Calculated properties

Pt(111)/CoSi(001) by r²SCAN+rVV10 (remark: this method failed its lab check) => work of separation 3.85 J/m², work of adhesion (at most twice the metal's surface energy) 3.85 J/m², contact angle 34 degrees
Zn(0001)/ZnSiN2(100) interface by r²SCAN+rVV10 => shortest distance across 1.99 Å, interface dipole -0.328 eV
Cr3Re2C4 in R3m, (10-11) surface, no spin by DFT-PBEsol => surface energy 3.33 J/m²
LiCaMgGa in F-43m by DFT-r2SCAN => nearest neighbours (Ca–Ga) 3.03 Å, nearest neighbours (Li–Ca) 3.03 Å, nearest neighbours (Li–Mg) 3.03 Å
dicopper oxide in Pn-3m, Ga substitutional on Cu, sublattice concentration 1/16 by DFT-HSE06 (remark: doubtful: it includes the strain energy of another functional's geometry) => substitution energy 0.54 eV
CuGaSe2(110)/Ba2TiO4(10-1) interface by r²SCAN+rVV10 => work of separation 0.98 J/m², shortest distance across 1.84 Å, interface dipole 2.56 eV
ordered MnHgSe0.5Te1.5 in Cm by MACE-MPA-0 (machine-learned potential) => volume 33.5 Å³ per atom
In4AsP3 in Amm2, neutral P vacancy, site 4d at 0 0.25 0.62, P-rich by r²SCAN+rVV10 => unrelaxed formation energy 3.14 eV
NiHg4 in Im-3m, neutral Ni vacancy, 25-atom host supercell by DFT-PBEsol => density of states within about 0.4 eV of the Fermi level 0.373 states/eV per atom
La2ZnTi2O8 in P-4m2 by DFT-HSE06 => electronic permittivity 4.40, refractive index 2.10, birefringence 0.022, reflectance below the gap 0.126, electronic polarisability 21.9 Å³ per formula unit
Cu3Au8 in C2/m by DFT-r2SCAN => calculated band gap with spin-orbit coupling 0.00 eV
C11H11F2NO3 in P2_1 by r²SCAN+rVV10 => mean Bader basin volume (C) 9.1 Å³, mean Bader basin volume (H) 5.7 Å³, mean Bader basin volume (O) 15.9 Å³, mean Bader basin volume (N) 13.5 Å³, mean Bader basin volume (F) 14.9 Å³